vdW-DF2 run on tetragonal Au12In3Sn (space group P4/mmm) (remark: doubtful: it includes the strain energy of another functional's geometry) finished: enthalpy of formation = 0.14 eV/atom
DFT (PBEsol) run on tetragonal Au6NbNi (space group P4/mmm) finished: average volume per atom = 16.6 Å^3/atom
r2SCAN meta-GGA run on orthorhombic NaSi2O4(OH)·H2O (space group Fdd2) finished: total (electronic + ionic) dielectric constant = 5.0
r²SCAN+rVV10 with HSE06 band edges run on SnO2(100) (P4_2/mnm)/BaMg2Bi2(10-11) (P-3m1) interface finished: VBM of the film relative to the substrate = -3.86 eV, CBM of the film relative to the substrate = -1.58 eV
r²SCAN+rVV10 run on P6/mmm TaB2(10-11) on P21/c As2Se3(010) finished: minimum atom–atom distance between film and substrate = 2.01 Å, dipole-induced potential shift at the interface = -0.0440 eV
r²SCAN+D3(BJ) run on monoclinic O4Ru (space group C2/c), (001) in-plane biaxial strain of +1% finished: distance from O to its farthest first-shell neighbor = 1.689 Å, strain along the (001) plane normal = -0.483 %
Boltzmann equation in r²SCAN run on low-temperature Ge3Ru2 finished: wave-like tunneling fraction of the lattice thermal conductivity at 300 K from the Boltzmann transport equation with r2SCAN = 20.57 %, κL,max/κL,min at 300 K (r2SCAN, BTE) = 1.39, lowest directional κL at 300 K (r2SCAN, phonon BTE) = 2.30 W m-1 K-1, mean relative phonon linewidth at 300 K (BTE, r2SCAN) = 1.58 %, κl,avg at T = 300 K (r²SCAN) = 2.69 W m-1 K-1
r²SCAN+rVV10 run on SiSb4 (space group P-3m1) finished: total magnetic moment per atom = 0.00 μB/atom
r²SCAN + spin-orbit coupling run on Fe3PdAs4 (space group Pm) finished: spin contribution to the magnetization = 0.19 T
r²SCAN+rVV10 with HSE06 band edges run on 1L-MoS2/1L-BiOBr finished: CBM of the top layer relative to the bottom layer = 0.829 eV
WC run on cubic NiSi2 (space group Fm-3m), (001) in-plane biaxial strain of -1.5% (remark: without LO-TO splitting) finished: maximum zone-center phonon frequency (no LO-TO splitting) = 351 1/cm
r2SCAN meta-GGA run on tetragonal CdS2Zn (space group P-4m2) finished: bulk modulus K = 69 GPa
r2SCAN meta-GGA run on rhombohedral AgInO8Se2 (space group R-3) finished: ΔE_hull = 27 meV/atom, crystal binding energy relative to isolated atoms = 3.61 eV/atom, mass per unit volume = 5.29 g/cm³
PET-OMat-S (machine-learned potential) run on W2InSi3 (space group P4mm) finished: bulk modulus K = 156 GPa
SCAN+rVV10 run on cubic Br6Cs2LiSb (space group Fm-3m) finished: average volume per atom = 33.2 Å^3/atom
DFT (PBEsol) run on AuBiPd2, (110) thin film, approx. thickness 9 Å, Pt instead of the outermost Au finished: workfunction = 4.76 eV
Boltzmann equation in PET-MAD, on a structure that the potential relaxed and DFT didn't run on ZnGa2GeP4 (space group I-42m), temperature: 300 finished: mean LTC at 300 K (phonon Boltzmann equation, machine-learned force field) = 49.10 W m-1 K-1, largest principal value of the lattice thermal conductivity tensor at 300 K (machine learning interatomic potential, phonon BTE) = 49.71 W m-1 K-1, κL along the lowest-κ direction at 300 K (MLIP, BTE) = 47.89 W m-1 K-1, highest-to-lowest directional ratio of lattice thermal conductivity κl at 300 K obtained by solving the BTE with a machine learning potential (MLP) = 1.04, average isotopically pure lattice thermal conductivity at 300 K (BTE, machine-learning potential) = 53.21 W m-1 K-1, phonon ⟨Γ/ω⟩ at 300 K (MLIP, BTE) = 0.70 %
r2SCAN meta-GGA run on orthorhombic Al2NiSc (space group Cmcm) finished: RMS atomic displacement (Al, a axis, 298 K) = 0.075 Å, square root of the b-axis mean-square displacement of Al at 298 K = 0.082 Å, root mean square atomic displacement (Al, ∥ c, 298 K) = 0.070 Å
r2SCAN meta-GGA run on tetragonal BeCN2 (space group I-42d) finished: electronic part of the relative permittivity (εel) = 3.51, ionic dielectric constant = 3.00, real part of the refractive index = 1.87, optical birefringence = 0.489, R (below Eg) = 0.092, αel = 4.10 Å³ per formula unit
r2SCAN meta-GGA run on hexagonal S3TeY4 (space group P6_3/mmc) finished: mass per unit volume = 5.23 g/cm³, energy above the lowest-energy combination of other phases = 9 meV/atom, crystal binding energy relative to isolated atoms = 5.55 eV/atom, DOS at the Fermi level = 0.33 per eV per atom
DFT (PBEsol) run on monoclinic LiSe4TiV (space group Cm) finished: total magnetic moment per atom = 0.25 μB/atom
HSE06 + spin-orbit coupling run on AlSb, holes finished: S at carrier concentration 1e+18 cm⁻³ and T = 900 K = 594 μV/K, S at carrier concentration 1e+19 cm⁻³ and T = 900 K = 397 μV/K, S at carrier concentration 1e+20 cm⁻³ and T = 900 K = 212 μV/K, S at carrier concentration 1e+21 cm⁻³ and T = 900 K = 87 μV/K
r²SCAN+rVV10 run on trigonal BiSiTe3 (space group P-31m), (11-26)-oriented surface, outermost layer Te (out of BiSiTe3), subsurface Si0.5Te1.5 (out of BiSiTe3), BiSi0.5Te1.5 (out of BiSiTe3), BiSiTe2 (out of BiSiTe3) and BiSiTe3 finished: surface energy γ = 0.29 J m-2
r2SCAN meta-GGA run on tetragonal Pd6SbTe2 (space group I4mm) finished: interband ε2 at 0.5 eV = 58, interband ε2 at 0.75 eV = 57, interband ε2 at 1 eV = 37, interband ε2 at 1.25 eV = 30, interband ε2 at 1.5 eV = 23, interband ε2 at 2 eV = 16